| Formula | Space group | Case | Theory | Enthalpy of formation [eV per atom] |
|---|---|---|---|---|
| Ba$_2$LuInO$_5$ | No. 46 | spin polarization neglected | r2SCAN+U | -2.95 |
| Mg3Rh | Pmmn | - | DFT-r2SCAN | -0.31 |